Task: estimate the r2SCAN meta-GGA result for a neutral O vacancy in SrTiGeO5 [P21/c] (site 4e at 0.05 0.18 0.58, O-rich).
Answer: formation energy 3.81 eV

Q: What does r2SCAN meta-GGA give for a neutral Au vacancy in Zr2Au [I4/mmm] (Au-rich)?
A: The formation energy is 2.06 eV.

Task: estimate the DFT (PBEsol) result for a neutral P-on-Te antisite defect (site 2 of 2) in La4SnPTe2 [P2/m, #10] (32 atoms per supercell, pure elements as reference).
Answer: formation energy 0.28 eV

Task: estimate the DFT (PBEsol) result for a neutral Au-on-S antisite defect in CsAu3S2 [P-3m1, #164] (36 atoms per supercell, pure elements as reference).
Answer: formation energy 2.46 eV

Q: What does MACE-MPA-0 (machine-learned potential) give for a neutral Nb monovacancy in niobium indium carbide MAX phase (32 atoms per supercell, pure elements as reference)?
A: The formation energy is 3.38 eV.